DFT results

| Formula | System | Functional | Core-electron binding energy shift (ΔCEBE) [eV] | Initial-state component of the XPS chemical shift [eV] | BE shift due to core-hole screening [eV] |
|---|---|---|---|---|---|
| M-type lutetium tantalate | lutetium 4d core state, reference: lutetium, in space group 194 | r²SCAN | -1.48 | -3.56 | 2.08 |